Calculated properties

HSE06+BSE predicts that TiLiCsF6 [P312, No. 149] has a binding energy of the lowest zero-momentum exciton of 3.744 eV, an E_opt (first bright exciton) of 4.186 eV and a n at 589 nm including e–h interaction of 1.589. HSE06+BSE predicts that GaAl4N5 [R3m] (remark: doubtful: the k-mesh, or the interpolation on it, may be too coarse) has a binding energy of the lowest zero-momentum exciton of 0.360 eV and an E_opt (first bright exciton) of 4.037 eV. HSE06+BSE gives CaB2GeO6 [R-3, No. 148] a binding energy of the lowest zero-momentum exciton of 0.987 eV, an E_opt (first bright exciton) of 6.023 eV and a n at 589 nm including e–h interaction of 1.860. HSE06+BSE gives CdH12TeO9 [R3, No. 146] (4.5 GPa) a binding energy of the lowest zero-momentum exciton of 1.583 eV, an E_opt (first bright exciton) of 4.399 eV and a n at 589 nm including e–h interaction of 1.777. HSE06+BSE gives Zn2KBO3Cl2 [R32, No. 155] (biaxially strained by -0.75% in the (0001) plane) a binding energy of the lowest zero-momentum exciton of 1.090 eV, an E_opt (first bright exciton) of 4.841 eV and a n at 589 nm including e–h interaction of 1.673. HSE06+BSE predicts that C10H12O8 [P-1, No. 2] (4 GPa) has a binding energy of the lowest zero-momentum exciton of 2.221 eV and an E_opt (first bright exciton) of 3.199 eV. HSE06+BSE predicts that strontium orthovanadate [C2, No. 5] (biaxially strained by +1.6% in the (001) plane) has a binding energy of the lowest zero-momentum exciton of 1.965 eV, an E_opt (first bright exciton) of 3.821 eV and a n at 589 nm including e–h interaction of 1.990. HSE06+BSE predicts that BaPbF6 [R-3] (+6.75% shear strain between [1-100] and [0001]) has a binding energy of the lowest zero-momentum exciton of 2.091 eV, an E_opt (first bright exciton) of 3.693 eV and a n at 589 nm including e–h interaction of 1.733. HSE06+BSE predicts that AlAgBaF6 [P312, No. 149] has a binding energy of the lowest zero-momentum exciton of 2.450 eV, a reflectance (589 nm) of 4.419 % and a refractive index at 589 nm of 1.532. HSE06+BSE predicts that magnesium metaphosphate [C2/m, No. 12] has a binding energy of the lowest zero-momentum exciton of 1.111 eV, an E_opt (first bright exciton) of 6.263 eV, an absorption edge at α = 10 μm⁻¹ of 6.071 eV, a reflectance (589 nm) of 6.652 % and a refractive index at 589 nm of 1.695. In the lab, MgP2O6 (amorphous) shows a refractive index of 1.4974 (at 546.06 nm, melt-quenched glass). HSE06+BSE predicts that alpha-calcium fluoride (uniaxial strain ε = +1% along [111]) has a binding energy of the lowest zero-momentum exciton of 1.332 eV, an E_opt (first bright exciton) of 8.240 eV and a n at 589 nm including e–h interaction of 1.570. In the lab, unstrained CaF2 (Fm-3m) shows an exciton binding energy of 1 eV (single crystal, from exciton peak to conduction band bottom, spectra accuracy about 0.6 eV, X-ray emission/quantum yield spectra) and a refractive index of 1.41 (at 4000 nm). HSE06+BSE gives SiO2 [P6322] a binding energy of the lowest zero-momentum exciton of 1.382 eV, a reflectance (589 nm) of 4.326 % and a refractive index at 589 nm of 1.525. In the lab, SiO2 (quartz, P3121) shows a refractive index of 1.543 (single crystal, at 755 nm). In the lab, SiO2 (α-quartz, P3121) shows an exciton binding energy of 0.6 eV (single crystal, approximate, absorption edge minus first exciton peak). G0W0+BSE gives C2H12F6N6Ti [C2/m, No. 12] a binding energy of the lowest zero-momentum exciton of 1.472 eV and a n at 589 nm including e–h interaction of 1.478. HSE06+BSE predicts that Hf2ZrO6 [Cm, No. 8] has a binding energy of the lowest zero-momentum exciton of 0.863 eV, an E_opt (first bright exciton) of 5.017 eV and a n at 589 nm including e–h interaction of 2.171. HSE06+BSE predicts that Cs2TeO2F4 [I4/mmm, No. 139] (1 GPa) has a binding energy of the lowest zero-momentum exciton of 2.963 eV and an E_opt (first bright exciton) of 2.974 eV. HSE06+BSE gives SrN6 [P2_1/m, No. 11] a binding energy of the lowest zero-momentum exciton of 2.483 eV and a n at 589 nm including e–h interaction of 1.833. HSE06+BSE gives yttrium fluorosulfide [Pnma, No. 62] ((001) in-plane biaxial strain of -3%, no out-of-plane cell relaxation) a binding energy of the lowest zero-momentum exciton of 0.699 eV, an E_opt (first bright exciton) of 3.749 eV and a n at 589 nm including e–h interaction of 2.366. HSE06+BSE predicts that krypton [P6_3/mmc, No. 194] (3 GPa) has a binding energy of the lowest zero-momentum exciton of 1.058 eV, an E_opt (first bright exciton) of 7.880 eV and a n at 589 nm including e–h interaction of 1.651. In the lab, Kr (fcc, Fm-3m) at ambient pressure shows an exciton binding energy of 1.53 eV (Wannier series Rydberg, fitted for n >= 2). In the lab, Kr (solid, Fm-3m) at ambient pressure shows a refractive index of 1.367 (at 589 nm, 67 K). G0W0+BSE predicts that AlLaH6 [Fm-3m, No. 225] (remark: doubtful) has a binding energy of the lowest zero-momentum exciton of 1.102 eV and a n at 589 nm including e–h interaction of 1.927. HSE06+BSE predicts that CdCs2ZnF6 [P4/mmm, No. 123] (3 GPa) has a binding energy of the lowest zero-momentum exciton of 1.139 eV and a n at 589 nm including e–h interaction of 1.652. HSE06+BSE predicts that zircon-type lutetium orthovanadate (6 GPa) (remark: doubtful) has a binding energy of the lowest zero-momentum exciton of 0.932 eV and a n at 589 nm including e–h interaction of 2.217. HSE06+BSE gives germanium disulfide [P3_121, No. 152] (biaxially strained by +0.75% in the (0001) plane) a binding energy of the lowest zero-momentum exciton of 0.378 eV, an E_opt (first bright exciton) of 2.670 eV and a n at 589 nm including e–h interaction of 2.803. As measured, unstrained GeS2 (amorphous) has a refractive index of 2.2 (at 589 nm). HSE06+BSE predicts that lithium orthoantimonate [P-43n, No. 218] has a binding energy of the lowest zero-momentum exciton of 0.935 eV and a n at 589 nm including e–h interaction of 1.948.